DFT results

Ag2SiSe3 in P21/c, No. 14; hybrid DFT (HSE06); shortest distance from Si to its first shell of neighbours: 2.242 Å; longest distance from Si to its first shell of neighbours: 2.327 Å